Formula  Symmetry  Case  Method  Cubic forces at classical thermal displacements percent of harmonic  Four phonon percent of heat carrying phonons scattering  Tunnelling percent of conductivity
IrGeP  Pmn2_1, No. 31  at 300 K  DFT (r2SCAN)  13  3  0.00
SrGeS2  Pmc21  at 600 K  DFT (r2SCAN)  29  12  17